[r²SCAN+rVV10] Sn(100)/Ti2GaN(10-10), coincidence cell 2: work of separation per unit area = 1.43 J m⁻², smallest cross-interface atomic separation = 2.60 Å, Φ(Sn) − Φ(Ti2GaN) = 0.138 eV
[r²SCAN+rVV10 with HSE06 band edges] orthorhombic AuAlSe2 [Ibam], Al-site Mg (Mg_Al), at the chemical potential limit most favorable to the defect: defect formation enthalpy with the Fermi energy at midgap = -0.13 eV
[r2SCAN] CaAl [Pbcm]: average Bader volume of Ca = 16.3 Å^3, average Bader volume of Al = 35.5 Å^3
[r2SCAN] orthorhombic CsN2 [Immm]: enthalpy of formation = -0.23 eV per atom
[r2SCAN] orthorhombic Sc2Pt4GaAl [Amm2]: intensity reflection coefficient at 450 nm = 46 %, intensity reflection coefficient at 550 nm = 50 %, intensity reflection coefficient at 633 nm = 50 %, intensity reflection coefficient at 650 nm = 51 %
[r2SCAN] monoclinic Sc2Pd2Al3 [C2/m]: C44 = 85.2 GPa, C55 = 53.7 GPa, C66 = 46.2 GPa, C15 = -0.4 GPa, C25 = -5.3 GPa, C35 = 28.3 GPa
[r²SCAN+rVV10 with HSE06 band edges] PbSe(110) on YScO3(100): valence band offset of PbSe with respect to YScO3 = 2.68 eV, conduction band offset of PbSe with respect to YScO3 = -3.31 eV
[r2SCAN] Ba2HfTiN4 [P4mm], at 600 K: third-order anharmonic force in classically sampled thermal configurations as a percent of the harmonic force = 20, percentage of the inverse lifetime of heat-carrying phonons due to four-phonon collisions = 15, percent of lattice heat conduction due to interband phonon tunneling = 9
[r2SCAN] Ba6Ir [Pnma] (remark: the magnetic order is undecided): magnetic moment per atom = 0.10 μ_B/atom
[r2SCAN] monoclinic Rb2TlF3 [C2/m]: enthalpy of formation = -2.52 eV per atom
[r2SCAN] tetragonal Na7CuTa4Sb4O24 [P-4]: enthalpy of formation = -2.24 eV per atom
[HSE06] monoclinic TlBa2BiO6 [C2/m]: calculated energy gap = 0.54 eV